| crystal | symmetry | method | unit cell volume [Å³] | number of atoms in the cell |
|---|---|---|---|---|
| orthorhombic TiNi2Cu | Pmmn, No. 59 | r²SCAN | 94.35 | 8 |